Crystal, Functional, Total magnetic moment per formula unit [Bohr magnetons]
cubic CaO3V, DFT (PBEsol), 0.27